DFT results

La-Ir-Sn compound La3IrSn (space group No. 62); r2SCAN, from the optical spectrum; plasma frequency of the Drude term: 1.59 eV